Task: estimate the HSE06+D3 result for GeSbSe3 in R-3.
Answer: total spin moment 0.00 μB/formula unit

Task: estimate the r2SCAN+rVV10 result for trigonal Cl6PuRbSc in P-31c.
Answer: total spin moment 6.00 μB/formula unit

Q: What does r2SCAN give for triclinic Al3Ga3O8 in P-1?
A: The total spin moment is 0.00 μB/formula unit.

Task: estimate the r2SCAN+rVV10 result for tetragonal LiO3Pa in I4_1/amd.
Answer: total spin moment 0.00 μB/formula unit

Task: estimate the TPSS result for orthorhombic MnS2 in Fmm2 (remark: another spin order may be lower).
Answer: total spin moment 2.96 μB/formula unit

Q: What does PW91 give for MnFeNi6 in P4/mmm?
A: The total spin moment is 10.02 μB/formula unit.

Q: What does HSEsol give for CsNaGa2Te4 in C222?
A: The total spin moment is 0.00 μB/formula unit.

Task: estimate the PBE result for hexagonal Ni12P7Yb2 in P-6.
Answer: total spin moment 0.00 μB/formula unit